DFT results

According to HSE06, Ge7 O16 Pb1 in Cmmm (carriers: electrons) has a min[E_CB2(k) − E_CB1(k)] for k near the CBM (HSE06) of 2.25 eV and a minimum vertical separation between the two lowest conduction bands near the CBM (HSE06, up to 5 eV) of 2.25 eV.